Na$_3$Ca$_4$(PO$_4$)$_3$(TeO$_3$) (P6$_3$) was studied in diffusion Monte Carlo on cohesion (with LDA's fixed nodes, against r²SCAN), where its correction by diffusion Monte Carlo to the cohesive energy equals -0.07 eV per atom.